Calculated properties

Al₂Sr₃Ge₂ [No. 71] by PET-OMAD-S (machine-learned potential) => unit-cell volume (14 atoms) 384.8 Å³
Rh₂ReTi₃ [No. 123] by r²SCAN => unit-cell volume 88.86 Å³, number of formula units Z 1
GaTlSeTe [No. 127] by PET-OMat-S (machine-learned potential) => unit-cell volume 483.7 Å³, number of atoms in the cell 16
GeSiO₄ [No. 65] by TPSS => unit-cell volume 105.6 Å³, number of formula units Z 2
PdCo₂Ni₄Se₁₂ [No. 12] by r2SCAN+rVV10 => unit-cell volume (38 atoms) 708.3 Å³
Co₂KAs₂ [No. 139] by r²SCAN => unit-cell volume 191.5 Å³, number of atoms in the cell 10
GaInO₃ [No. 194] by GGA-PBE => unit-cell volume (Z = 2) 119.7 Å³
AlGaB2As4 [P-42m] by GGA-PBEsol => unit-cell volume (8 atoms) 143.4 Å³
NaBiW2O8 [I-4] by r²SCAN => unit-cell volume 317.5 Å³, number of formula units Z 2
AlAu₄MgSc₂ [No. 166] by r²SCAN => unit-cell volume (hexagonal axes) 431.3 Å³, number of formula units Z 3
ScHf4N4 [I4/m] by r²SCAN => unit-cell volume (18 atoms) 232.2 Å³, volume per atom 12.90 Å³
Ti₃Tl₄F₁₃ [No. 1] by r2SCAN+U => unit-cell volume (20 atoms) 340.4 Å³, volume per atom 17.02 Å³
Ni₃Sr₂ [No. 164] by MACE-MPA-0 (machine-learned potential) => unit-cell volume (5 atoms) 122.6 Å³
In6Al2N4AsP3 [Cm] by r²SCAN => unit-cell volume 675.7 Å³, number of atoms in the cell 32
thortveitite-type scandium pyrogermanate by MS1 => unit-cell volume (22 atoms) 278.6 Å³
PtPdGeSi [No. 31] by GGA-PBEsol => unit-cell volume (8 atoms) 123.1 Å³
SnNa₂Br₄ [No. 65] by GGA-PBEsol => unit-cell volume 428.0 Å³, number of atoms in the cell 14, volume per atom 30.57 Å³
HgCd₃Se₄ [No. 160] by GGA-PBEsol => unit-cell volume (hexagonal axes) 682.7 Å³, number of formula units Z 3
Cd₂MgS₂Se [No. 119] by r²SCAN => unit-cell volume (12 atoms) 306.2 Å³
TiZrO₃ [No. 9] by r2SCAN+U => unit-cell volume 968.0 Å³, number of formula units Z 16
CsFr₂I₃Cl₆ [No. 12] by MS0 => unit-cell volume (24 atoms) 913.6 Å³
AlScTe₃ [No. 11] by GGA-PBEsol => unit-cell volume 315.9 Å³, number of formula units Z 2
ZnAu₂Sc₂ [No. 127] by r²SCAN => unit-cell volume 194.1 Å³, number of atoms in the cell 10
TiRh5 [Cmmm] by r²SCAN => unit-cell volume 166.8 Å³, number of atoms in the cell 12